Calculated properties

Calculations on holes in pyrite-type CdO2 with r2SCAN + SOC yield a Seebeck coefficient at room temperature and a carrier concentration of 1e+18 cm⁻³ of 618 μV/K, a Seebeck coefficient at room temperature and a carrier concentration of 1e+19 cm⁻³ of 421 μV/K, a Seebeck coefficient at room temperature and a carrier concentration of 1e+20 cm⁻³ of 232 μV/K and a Seebeck coefficient at room temperature and a carrier concentration of 1e+21 cm⁻³ of 91 μV/K.